DFT results

At the r2SCAN+rVV10 with HSE06 band edges level, a missing silver atom in orthorhombic C6H4Ag2N8 [Pna21, No. 33] (Wyckoff site 4a, x = 0.15, y = 0.79, z = 0.39) (remark: further charges may be stable) shows a zero-phonon transition energy for electron capture by the q = 0 defect of 1.47 eV, a structural relaxation energy after a defect of charge 0 captures an electron of 0.69 eV, a mean phonon energy ħω for electron capture at q = 0 of 60 meV, a classical barrier for nonradiative electron capture in the 0 charge state of 0.21 eV, a peak emission energy Eem for electron capture at charge 0 (if radiative) of 0.77 eV and an emission FWHM at 300 K for electron capture in charge state 0 of 0.53 eV.
At the r2SCAN with HSE06 band edges level, a missing lithium atom in monoclinic lithium orthoniobate [P2/c, No. 13] (2f site at (0.5, 0.87, 0.25)) (remark: further charges may be stable) shows a zero-phonon transition energy for electron capture by the q = 0 defect of 4.41 eV, a structural relaxation energy after a defect of charge 0 captures an electron of 1.63 eV, a mean phonon energy ħω for electron capture at q = 0 of 60 meV, a lower-bound Huang-Rhys factor for capture of an electron by the defect with charge 0 of 27.3, a classical barrier for nonradiative electron capture in the 0 charge state of 1.18 eV and a peak emission energy Eem for electron capture at charge 0 (if radiative) of 2.78 eV.